Computed values

K<sub>3</sub>SH (space group Pm-3m) was studied in GGA-PBEsol, where its unit cell volume equals 124.8 Å³ and its number of atoms in the cell equals 5.

Within GGA-PBEsol, Co<sub>4</sub>CuIn<sub>3</sub> (space group P4/mmm) is found to have a unit cell volume of 109.3 Å³, a number of formula units Z of 1 and a volume per atom of 13.66 Å³.

D022 TaAl3 (space group I4/mmm) was studied in vdW-DF, where its unit cell volume (Z = 2) equals 131.0 Å³.

Ti2N2S (space group Cmc21) was studied in GGA-PBEsol, where its unit cell volume (20 atoms) equals 353.4 Å³.

Within r²SCAN, OsBe<sub>5</sub> (space group F-43m) is found to have a unit cell volume of 210.7 Å³ and a number of atoms in the cell of 24.

TaP (space group Pnma) was studied in GGA-PBEsol, where its unit cell volume (Z = 4) equals 125.6 Å³.

Zn<sub>6</sub>TaV<sub>3</sub>O<sub>16</sub> (space group Cm) was studied in HSE, where its unit cell volume equals 597.3 Å³ and its number of formula units Z equals 2.

RhAlCu6 (space group P4/mmm) was studied in GAM, where its unit cell volume (Z = 1) equals 103.8 Å³.